formula & space group & functional & remark & optical refractive index & birefringence & experiment \\
\hline
trirutile Ta$_{2}$CoO$_{6}$ & - & RPBE & of the electrons alone, at long wavelengths & 2.53 & 0.0889 & - \\
SnGd$_{2}$O$_{5}$ & No. 15 & HSE06, on the structure from r2SCAN+U, of the electrons alone, at long wavelengths & - & 1.979 & 0.045 & - \\
stibiocolumbite (NbSbO$_{4}$) & - & PBE0 & of the electrons alone, at long wavelengths & 2.24 & 0.0414 & refractive index = 2.4588 (stibiocolumbite, at 589 nm, greatest principal value, natural mineral, may contain Ta) \\